DFT results

r2SCAN meta-GGA predicts that Ca5La3As6 (R3) has a conventional cell volume (hexagonal axes, Z = 3) of 1127 Å³ and a volume per atom of 26.83 Å³.